First-principles data

Calculations on HfSe₂SnTe₂ (space group Pm, monoclinic) (-2% equibiaxial strain in (001)) with rev-vdW-DF2 yield an electronic density of states near the Fermi level (within about 0.4 eV) of 0.332 states/eV per atom, a strain energy per atom of 7.098 meV/atom and a half-trace of the in-plane stress tensor (compression negative) of -1.957 GPa.
Calculations on lead incorporated on the zirconium sublattice (PbZr) (14-fold site) in AlNZr₃ (space group Cmcm, orthorhombic) (16.7% Pb doping) with LDA yield an electronic density of states near the Fermi level (within about 0.4 eV) of 0.610 states/eV per atom.